{"compound": "Sr2CrWO6", "space_group": "I4/mmm", "method": "r2SCAN+U and HSE06", "remark": "has imaginary modes", "electronic dielectric constant": 4.92, "refractive index": 2.22, "Δn": 0.015, "below-gap reflectance": 0.143, "electronic polarisability [Å³ per formula unit]": 16.5, "maximum polar-mode LO frequency ωLO [cm-1]": 836}